- Zr₃PtPdNiSi₃ (P-62m): MACE-MPA-0 (machine-learned potential) formation energy per atom -0.85 eV per atom
- α-tetraphosphorus tetrasulfide: r²SCAN+rVV10 formation energy per atom -0.16 eV per atom [expt.: P4S4 (phase not stated): formation enthalpy -170.5 kJ/mol (298 K)]
- LaB₄ (lanthanum tetraboride) (P4/mbm): HSE06+D3 formation energy per atom -0.68 eV per atom
- CdScAlS₂Te₂ (C2): AM05 (remark: doubtful: it includes the strain energy of another functional's geometry) formation energy per atom -0.80 eV per atom
- CoRu3 (P-6m2): DFT (r2SCAN) formation energy per atom 0.11 eV per atom
- LaCePt₂Sb₂ (P3m1): r²SCAN+rVV10 formation energy per atom -1.27 eV per atom
- Cs₂LiNbTe₄ (Fddd): r²SCAN+rVV10 formation energy per atom -0.97 eV per atom
- Pt₃Si (P4/mbm): DFT (r2SCAN) formation energy per atom -0.47 eV per atom [expt.: Pt3Si (phase not stated): formation enthalpy -211 kJ/mol (298 K)]
- DyCuSb2 (P4/nmm): DFT (r2SCAN) formation energy per atom -0.70 eV per atom
- Heusler Ru2MnSi (Fm-3m): MS2 formation energy per atom -0.52 eV per atom
- MgNb₂Se₄ (C2/m): DFT (r2SCAN) formation energy per atom -1.13 eV per atom
- Pr₂WN₄ (Fddd): DFT (r2SCAN) formation energy per atom -1.32 eV per atom
- NaBa₄Sb₃O₁₂ (Im-3m): r²SCAN+rVV10 formation energy per atom -2.45 eV per atom
- La₃AgGa₃Ge₂ (P-62m): DFT (r2SCAN) formation energy per atom -0.67 eV per atom
- Y₃Co₇Cu₂ (R-3m): DFT (r2SCAN) formation energy per atom -0.11 eV per atom
- Li₅S₂Cl (P2₁/c): DFT (r2SCAN) formation energy per atom -1.61 eV per atom
- MgCu₅Zn₇ (Imm2): DFT (r2SCAN) formation energy per atom -0.12 eV per atom
- Ta₃Al₂Si₄ (Fddd): DFT (r2SCAN) formation energy per atom -0.40 eV per atom
- TiCoIrPt (Pmmm): DFT (r2SCAN) formation energy per atom -0.70 eV per atom
- ScGaTe2Se (Cmc21): r²SCAN+rVV10 formation energy per atom -1.05 eV per atom
- SrMg2Zn2 (C2/m): LAK (remark: doubtful: it includes the strain energy of another functional's geometry) formation energy per atom -0.11 eV per atom
- Fe₄O₅ (I4/m): r²SCAN+U formation energy per atom -1.50 eV per atom
- Ca₄As₂S (I-42d): r²SCAN+rVV10 formation energy per atom -1.69 eV per atom
- KNa₃FeH₆ (R-3m): DFT (r2SCAN) formation energy per atom -0.20 eV per atom